Simulation summary

PdVN₂ (I-42d) by PET-OMat-S (machine-learned potential) (remark: without LO-TO splitting) → highest phonon wavenumber at q = 0 (without LO–TO splitting) 752 1/cm
PbN₃Cl (P2₁/m) by DFT-r2SCAN (remark: without LO-TO splitting) → highest phonon wavenumber at q = 0 (without LO–TO splitting) 2099 1/cm